Calculated properties

Calculations on NbZrTa2N4 [Pmm2, no. 25] with AM05 yield a density of states within about 0.2 eV of the Fermi level of 0.330 states/eV per atom.

With SG4, we obtain for the (101) surface of Sr2PdGa10 [I4/mmm] (12.9 Å film) (remark: doubtful) a density of states within about 0.2 eV of the Fermi level of 0.333 states/eV per atom.

With BEEF-vdW, we obtain for MoSiC2 [P63mc, no. 186] a density of states within about 0.2 eV of the Fermi level of 0.362 states/eV per atom.

With r2SCAN, we obtain for Fe3Cu [P4/mmm, no. 123] (in the unit cell of Fe3Ir) a density of states within about 0.2 eV of the Fermi level of 0.865 states/eV per atom, a mean Fermi velocity of 2.829 10⁵ m/s, a spin polarisation near the Fermi level of -68.51 % and a largest spin moment on one atom of 2.954 μB.

With PBEsol, we obtain for a (100) thin film of SrAu2Al2 (about 9 Å thick, orientation given in the ordered crystal's axes, with germanium in place of the outermost aluminum) (remark: doubtful) a density of states within about 0.2 eV of the Fermi level of 0.514 states/eV per atom.

With MS1, we obtain for PtNi2Ga [I-4m2, no. 119] (10 GPa) a density of states within about 0.2 eV of the Fermi level of 1.248 states/eV per atom and a mean Fermi velocity of 2.265 10⁵ m/s.

With HSE06, we obtain for Pd2CuGa [P4/mmm, no. 123] a density of states within about 0.2 eV of the Fermi level of 0.153 states/eV per atom, a mean Fermi velocity of 7.311 10⁵ m/s, a shear modulus (Hill average) of 59.65 GPa, a Young's modulus (Hill average) of 159.0 GPa, an elastic constant C11 of 227.0 GPa and an elastic constant C12 of 111.9 GPa.

Calculations on the YAuIn(10-10) surface [P-62m, no. 189] (thickness t = 19.8 Å) with r2SCAN+SOC yield a density of states within about 0.2 eV of the Fermi level of 0.529 states/eV per atom.

With PBEsol, we obtain for Ni6SiSb [P4/mmm] a density of states within about 0.2 eV of the Fermi level of 0.537 states/eV per atom, a shear modulus (Hill average) of 91.29 GPa, a Young's modulus (Hill average) of 239.6 GPa, an elastic constant C11 of 312.8 GPa, an elastic constant C12 of 163.3 GPa and an elastic constant C13 of 164.5 GPa.

With AM05, we obtain for Mn5Pt [Cmmm, no. 65] (remark: doubtful: the run may have ended in a false, metastable or unconverged electronic or spin state) a density of states within about 0.2 eV of the Fermi level of 1.677 states/eV per atom and a largest spin moment on one atom of 0.000 μB.

With vdW-DF3-opt2, we obtain for a (100) thin film of MgZrSb (about 11 Å thick, orientation given in the ordered crystal's axes, with cadmium in place of the outermost magnesium) a density of states within about 0.2 eV of the Fermi level of 0.430 states/eV per atom.

Calculations on the Ti2Co2Pd(101) surface [P4/mbm, no. 127] (thickness t = 9.3 Å) with r2SCAN yield a density of states within about 0.2 eV of the Fermi level of 0.883 states/eV per atom.

With SCAN+rVV10, we obtain for Ti2TaAl5 [I4/mmm, no. 139] a density of states within about 0.2 eV of the Fermi level of 0.555 states/eV per atom.

Calculations on CaIrGaSi [R3m, no. 160] with HSE06 yield a density of states within about 0.2 eV of the Fermi level of 0.410 states/eV per atom and a mean Fermi velocity of 7.396 10⁵ m/s.

With r2SCAN, we obtain for Hf2Ti2Mn3Ir [Pmmm, no. 47] (ε_biax = +1.6% in the (100) plane) (remark: doubtful) a density of states within about 0.2 eV of the Fermi level of 0.662 states/eV per atom, a spin polarisation near the Fermi level of -74.48 % and a largest spin moment on one atom of 1.254 μB.

With r2SCAN, we obtain for Ti3NbC2N2 [R3m] (-4.5% uniaxial strain along [11-20], other dimensions held) a density of states within about 0.2 eV of the Fermi level of 0.343 states/eV per atom, an energy relative to the unstrained cell of 37.75 meV/atom and a uniaxial stress, positive in tension of -27.87 GPa.

With rVV10, we obtain for a sheet of Zr2NbTe6 [C2/m] (2 layers) a density of states within about 0.2 eV of the Fermi level of 0.557 states/eV per atom.

Calculations on Ti2Rh2Co3Ni [Fmmm, no. 69] (ε_[001] = +2.4%, uniaxial) with rev-vdW-DF2 yield a density of states within about 0.2 eV of the Fermi level of 1.174 states/eV per atom.

Calculations on C15 ZrCo2 [Fd-3m] (-1.6% uniaxial strain along [001]) with HSE06 yield a density of states within about 0.2 eV of the Fermi level of 0.869 states/eV per atom.

With PBEsol+SOC, we obtain for Ni3NCl2I [Pm, no. 6] a density of states within about 0.2 eV of the Fermi level of 0.508 states/eV per atom, a largest spin moment on one atom of 0.803 μB and a largest orbital moment on one atom, in size of 0.078 μB.

With r2SCAN-L, we obtain for CaAg3Ga2 [Cmmm, no. 65] (ε_biax = +1% in the (001) plane) a density of states within about 0.2 eV of the Fermi level of 0.354 states/eV per atom, an energy relative to the unstrained cell of 1.846 meV/atom and a mean in-plane stress, positive in tension of 1.263 GPa.

With PBEsol, we obtain for Hf4PtZn [Cmmm, no. 65] a density of states within about 0.2 eV of the Fermi level of 0.627 states/eV per atom, a shear modulus (Hill average) of 52.80 GPa, a Young's modulus (Hill average) of 141.1 GPa, a Poisson's ratio (Hill average) of 0.336, a longitudinal speed of sound in a polycrystal of 3.881 km/s and a transverse speed of sound in a polycrystal of 1.928 km/s.

With PBEsol, we obtain for FeCo2Ni [I4/mmm, no. 139] a density of states within about 0.2 eV of the Fermi level of 0.977 states/eV per atom, a mean Fermi velocity of 3.097 10⁵ m/s, a spin polarisation near the Fermi level of -64.45 %, a largest spin moment on one atom of 2.506 μB, a magnetocrystalline anisotropy (positive for an easy axis) of 0.005 meV/atom and a magnetocrystalline anisotropy per volume (positive for an easy axis) of 0.069 MJ/m³.

With rev-vdW-DF2, we obtain for Sc4As3Se [Cmmm] a density of states within about 0.2 eV of the Fermi level of 0.254 states/eV per atom.

With LDA (VWN), we obtain for Sc2AuCu [Fm-3m] a density of states within about 0.2 eV of the Fermi level of 0.738 states/eV per atom and a mean Fermi velocity of 3.887 10⁵ m/s.

With r2SCAN, we obtain for LaLuNi4Ga2 [P-6m2] a density of states within about 0.2 eV of the Fermi level of 0.559 states/eV per atom, a shear modulus (Hill average) of 36.92 GPa, a Young's modulus (Hill average) of 98.33 GPa, an elastic constant C11 of 191.1 GPa, an elastic constant C12 of 91.79 GPa and an elastic constant C13 of 57.06 GPa.

With HISS+SOC, we obtain for Ru2GeSb [Pmc21, no. 26] a density of states within about 0.2 eV of the Fermi level of 0.162 states/eV per atom.

Calculations on PbGe7 [Pmm2] with GFN1-xTB (tight binding) yield a density of states within about 0.2 eV of the Fermi level of 0.052 states/eV per atom.

With HSE06, we obtain for MoIr4Al3 [P4/mmm] a density of states within about 0.2 eV of the Fermi level of 0.455 states/eV per atom.

Calculations on Ta2FeIr3 [Cmmm, no. 65] with r2SCAN+rVV10 yield a density of states within about 0.2 eV of the Fermi level of 0.407 states/eV per atom.

With rev-vdW-DF2, we obtain for Ti5Si [R32, no. 155] a density of states within about 0.2 eV of the Fermi level of 0.952 states/eV per atom.

Calculations on WRuNi2 [P4/mmm, no. 123] with HSE06 yield a density of states within about 0.2 eV of the Fermi level of 0.543 states/eV per atom and a mean Fermi velocity of 3.528 10⁵ m/s.